DFT results

Formula  Symmetry  Case  Method  Remark  Mean atomic volume [Å^3/atom]
PbInF4  P-1, triclinic  -  r²SCAN  -  17.0
Sr2ZnI6  C2/m, monoclinic  -  r²SCAN  -  46.0
YAcCr2O8  F222  -  r2SCAN+U  -  14.6
ZnInGaO4  R3m, rhombohedral  -  r2SCAN+rVV10  -  11.6
Ti7Ni6  R-3m, rhombohedral  -  MEAM (force field)  -  13.7
HfIrZnAl  F-43m, cubic  -  r²SCAN  -  15.6
Ca2Fe9O13  C2/m, monoclinic  -  r2SCAN+U  -  10.7
Sc7TiN8  Fm-3m, cubic  -  r²SCAN  -  11.1
CsNa2As  R-3m, rhombohedral  -  r²SCAN  -  34.3
SrCuAgSiSSe3  P1, triclinic  -  MACE-MPA-0 (machine-learned potential)  -  23.3
NaCu3O2  R-3m  -  r2SCAN+U  -  14.5
Pt8Cu3AgGa4  Immm, orthorhombic  under an applied pressure of 2.5 GPa  r²SCAN  -  14.1
InAsS2  R-3m, rhombohedral  -  OFR2  -  23.0
LiMg5Nb5O17(SO4)  P1, triclinic  treated as non-magnetic  r2SCANh  -  13.1
Mn3Ge  Pm-3m  +1.5% uniaxial strain along [001]  r²SCAN  doubtful  13.6
BaZnGa3  I-4m2, tetragonal  -  r2SCAN+rVV10  -  21.7